WC gives Sc6In2N (Fm-3m) (biaxially strained by +3% in the (111) plane) a density of states within about 0.2 eV of the Fermi level of 0.996 states/eV per atom.